Simulation summary

crystal	symmetry	functional	result
cubic GdRhTe	F-43m	r2SCAN	site-projected magnetic moment of Gd 7.05 μ_B; site-projected magnetic moment of Rh -0.15 μ_B; site-projected magnetic moment of Te -0.06 μ_B
monoclinic Cs3AcU2Te6	C2/m	r²SCAN+rVV10	hole mass along the a-axis 6.2 m₀; effective mass of holes in the b direction 6.6 m₀